{"formula": "trigonal CsYSe2", "sg": "P-3m1", "xc": "DFT (PBEsol)", "n_avg (long-wavelength limit, mean over directions)": 2.404}